DFT results

Within DFT (r2SCAN), strontium metagermanate (space group P212121) is found to have a mean vibrational wavenumber of the Sr sublattice of 124 1/cm, a mean vibrational wavenumber of the Ge sublattice of 290 1/cm and a mean vibrational wavenumber of the O sublattice of 439 1/cm.
Within r2SCAN+rVV10, GaCsS2-mC16 is found to have a mean vibrational wavenumber of the Cs sublattice of 52 1/cm, a mean vibrational wavenumber of the Ga sublattice of 185 1/cm and a mean vibrational wavenumber of the S sublattice of 228 1/cm.
Na2Se2O7 (space group P-1) was studied in DFT (r2SCAN), where its mean vibrational wavenumber of the Na sublattice equals 172 1/cm, its mean vibrational wavenumber of the Se sublattice equals 321 1/cm and its mean vibrational wavenumber of the O sublattice equals 440 1/cm.
LaI (space group P63/mmc) was studied in r2SCAN+rVV10, where its mean vibrational wavenumber of the La sublattice equals 96 1/cm and its mean vibrational wavenumber of the I sublattice equals 97 1/cm.
Ge4TeSe3 (space group R3m) was studied in r2SCAN+rVV10, where its mean vibrational wavenumber of the Ge sublattice equals 119 1/cm, its mean vibrational wavenumber of the Te sublattice equals 102 1/cm and its mean vibrational wavenumber of the Se sublattice equals 117 1/cm.
Ca3BaTe4 (space group P63/mmc) was studied in r2SCAN+rVV10, where its mean vibrational wavenumber of the Ba sublattice equals 88 1/cm, its mean vibrational wavenumber of the Ca sublattice equals 156 1/cm and its mean vibrational wavenumber of the Te sublattice equals 90 1/cm.
CsLuS2 (space group P63/mmc) was studied in r2SCAN+rVV10, where its mean vibrational wavenumber of the Cs sublattice equals 71 1/cm, its mean vibrational wavenumber of the Lu sublattice equals 103 1/cm and its mean vibrational wavenumber of the S sublattice equals 227 1/cm.
FeNiCuF6 (space group P42nm) was studied in r2SCAN+U, where its mean vibrational wavenumber of the Cu sublattice equals 194 1/cm, its mean vibrational wavenumber of the Ni sublattice equals 232 1/cm, its mean vibrational wavenumber of the Fe sublattice equals 225 1/cm and its mean vibrational wavenumber of the F sublattice equals 284 1/cm.
Na3B3O7H2 (space group Pnma) was studied in DFT (r2SCAN), where its mean vibrational wavenumber of the Na sublattice equals 200 1/cm, its mean vibrational wavenumber of the H sublattice equals 1746 1/cm, its mean vibrational wavenumber of the B sublattice equals 893 1/cm and its mean vibrational wavenumber of the O sublattice equals 515 1/cm.
Zn2CuBa2P3 (space group P63/mmc) was studied in DFT (r2SCAN), where its ⟨ωph⟩ equals 160 1/cm, its Debye characteristic temperature from the first moment of the phonon spectrum equals 308 K, its widest gap in the phonon density of states equals 0 1/cm, its ZPVE equals 29.8 meV atom⁻¹ and its mass-specific isochoric heat capacity at 298 K equals 0.335 kJ/(kg K).
Within r2SCAN+rVV10, RePCl9 (space group P-1) is found to have a mean vibrational wavenumber of the Re sublattice of 136 1/cm, a mean vibrational wavenumber of the P sublattice of 463 1/cm and a mean vibrational wavenumber of the Cl sublattice of 196 1/cm.
Within r2SCAN+rVV10, Mg(XeF2)2(AsF6)2 (space group Pbam) is found to have a mean vibrational wavenumber of the Mg sublattice of 324 1/cm, a mean vibrational wavenumber of the As sublattice of 348 1/cm, a mean vibrational wavenumber of the Xe sublattice of 111 1/cm and a mean vibrational wavenumber of the F sublattice of 331 1/cm.
Within DFT (r2SCAN), delafossite CuAlO2 (space group R-3m) is found to have a mean vibrational wavenumber of the Cu sublattice of 174 1/cm, a mean vibrational wavenumber of the Al sublattice of 432 1/cm and a mean vibrational wavenumber of the O sublattice of 537 1/cm.
Within DFT (r2SCAN), BaNd2O4 (space group Pnma) is found to have a mean vibrational wavenumber of the Ba sublattice of 102 1/cm, a mean vibrational wavenumber of the Nd sublattice of 140 1/cm and a mean vibrational wavenumber of the O sublattice of 333 1/cm.
Within r2SCAN+rVV10, LuO2H2Cl (space group P21/m) is found to have a mean vibrational wavenumber of the Lu sublattice of 127 1/cm, a mean vibrational wavenumber of the O sublattice of 445 1/cm, a mean vibrational wavenumber of the H sublattice of 1653 1/cm and a mean vibrational wavenumber of the Cl sublattice of 172 1/cm.
Hf3Sc5N8 (space group R-3m) was studied in DFT (r2SCAN), where its mean vibrational wavenumber of the Sc sublattice equals 281 1/cm, its mean vibrational wavenumber of the Hf sublattice equals 153 1/cm and its mean vibrational wavenumber of the N sublattice equals 499 1/cm.
HgMgSe2 (space group P3m1) was studied in r2SCAN+rVV10, where its mean vibrational wavenumber of the Mg sublattice equals 243 1/cm, its mean vibrational wavenumber of the Hg sublattice equals 59 1/cm and its mean vibrational wavenumber of the Se sublattice equals 139 1/cm.
Within DFT (r2SCAN), Pd2RbO3 (space group R-3m) is found to have a mean vibrational wavenumber of the Rb sublattice of 91 1/cm, a mean vibrational wavenumber of the Pd sublattice of 210 1/cm and a mean vibrational wavenumber of the O sublattice of 459 1/cm.
Within r2SCAN+U, NaTl2CrF6 (space group Fm-3m) is found to have a mean vibrational wavenumber of the Na sublattice of 204 1/cm, a mean vibrational wavenumber of the Tl sublattice of 49 1/cm, a mean vibrational wavenumber of the Cr sublattice of 334 1/cm and a mean vibrational wavenumber of the F sublattice of 259 1/cm.
Within DFT (r2SCAN), Nb3SiC (space group Cmcm) is found to have a mean vibrational wavenumber of the Nb sublattice of 199 1/cm, a mean vibrational wavenumber of the Si sublattice of 345 1/cm and a mean vibrational wavenumber of the C sublattice of 571 1/cm.
Within DFT (r2SCAN), PtCu2Y2SrBa2O10 (space group C2/m) is found to have a mean vibrational wavenumber of the Ba sublattice of 100 1/cm, a mean vibrational wavenumber of the Sr sublattice of 134 1/cm, a mean vibrational wavenumber of the Y sublattice of 197 1/cm, a mean vibrational wavenumber of the Cu sublattice of 215 1/cm, a mean vibrational wavenumber of the Pt sublattice of 197 1/cm and a mean vibrational wavenumber of the O sublattice of 393 1/cm.
Within r2SCAN+rVV10, SnGeSe4 (space group P-42c) is found to have a mean vibrational wavenumber of the Sn sublattice of 140 1/cm, a mean vibrational wavenumber of the Ge sublattice of 202 1/cm and a mean vibrational wavenumber of the Se sublattice of 135 1/cm.
Within DFT (r2SCAN), SnPd2Lu (space group Fm-3m) is found to have a mean vibrational wavenumber of the Lu sublattice of 104 1/cm, a mean vibrational wavenumber of the Pd sublattice of 82 1/cm and a mean vibrational wavenumber of the Sn sublattice of 119 1/cm.
In5CuSe8 (space group F-43m) was studied in r2SCAN+rVV10, where its mean vibrational wavenumber of the Cu sublattice equals 104 1/cm, its mean vibrational wavenumber of the In sublattice equals 113 1/cm and its mean vibrational wavenumber of the Se sublattice equals 145 1/cm.